Ruddlesden-Popper SrLa2Al2O7 by r2SCAN meta-GGA -> VB1–VB2 splitting 0.00 eV
AgMg2AlSe4 [I-42m] by r2SCAN+rVV10 -> VB1–VB2 splitting 0.12 eV
Bi2O2S [C2/c] by r2SCAN meta-GGA -> VB1–VB2 splitting 0.31 eV
C22H42 [P-1] by r2SCAN+rVV10 -> VB1–VB2 splitting 0.31 eV
WMoSe3S [P3m1] by r2SCAN+rVV10 -> VB1–VB2 splitting 0.11 eV
AgGaCr2O8·2H2O [P-1] by r2SCAN meta-GGA -> VB1–VB2 splitting 0.68 eV
α-SrSiO3 [C2/c] by r2SCAN meta-GGA -> VB1–VB2 splitting 0.00 eV
PbS [P63/m] by r2SCAN+rVV10 -> VB1–VB2 splitting 0.00 eV
HfZr2Ni4Sb4 [I-42m] by r2SCAN meta-GGA -> VB1–VB2 splitting 0.00 eV
HoAgS2 [P4_12_12] by r2SCAN meta-GGA -> VB1–VB2 splitting 0.00 eV
C7H6BrN3O [P-1] by r2SCAN+rVV10 -> VB1–VB2 splitting 0.00 eV
AgTa3O8 [Ibam] by r2SCAN meta-GGA -> VB1–VB2 splitting 0.07 eV
RbScSe4 [P4/nbm] by r2SCAN+rVV10 -> VB1–VB2 splitting 0.87 eV
cubic NaClO3 by r2SCAN meta-GGA -> VB1–VB2 splitting 0.00 eV
LiAcO(TeO3) [P2_1/m] by r2SCAN meta-GGA -> VB1–VB2 splitting 0.00 eV
C13H18N4O3S [P-1] by r2SCAN+rVV10 -> VB1–VB2 splitting 0.00 eV
Na3AcSb2Se6 [C2/m] by r2SCAN+rVV10 -> VB1–VB2 splitting 0.11 eV
Ba2SrTeO6 [Fm-3m] by r2SCAN meta-GGA -> VB1–VB2 splitting 0.00 eV
RbYHgTe3 [Cmcm] by r2SCAN+rVV10 -> VB1–VB2 splitting 0.10 eV
CsLaSnSe3 [P2_1/m] by r2SCAN+rVV10 -> VB1–VB2 splitting 0.61 eV
C14H9BrN4O [C2/m] by r2SCAN+rVV10 -> VB1–VB2 splitting 0.00 eV
C12H14O5S [P-1] by r2SCAN+rVV10 -> VB1–VB2 splitting 0.01 eV
RbLiThCl6 [P-31c] by r2SCAN+rVV10 -> VB1–VB2 splitting 0.00 eV
CsK2PdF5 [P4/mbm] by r2SCAN meta-GGA -> VB1–VB2 splitting 0.00 eV
Cd2(SO4)(OH)2 [C2/c] by r2SCAN meta-GGA -> VB1–VB2 splitting 0.00 eV
KTlPtF6 [P-31c] by r2SCAN meta-GGA -> VB1–VB2 splitting 0.25 eV
Ca2Mg2Bi3 [C2/m] by r2SCAN+rVV10 -> VB1–VB2 splitting 0.03 eV
Na7Ga2P5 [P2_1/m] by r2SCAN meta-GGA -> VB1–VB2 splitting 0.21 eV
C14H11N3S [C2] by r2SCAN+rVV10 -> VB1–VB2 splitting 0.16 eV
CHN5O3 [Cc] by r2SCAN+rVV10 -> VB1–VB2 splitting 0.00 eV
TlPF6 [R-3] by r2SCAN meta-GGA -> VB1–VB2 splitting 0.88 eV
KAgRe2O8 [C2/m] by r2SCAN meta-GGA -> VB1–VB2 splitting 0.39 eV